DFT results

Task: estimate the HSE result for the Zr-Pd-Pt-Sn compound Zr3PdPt2Sn3 in P3m1.
Answer: theoretical least direct gap 1.79 eV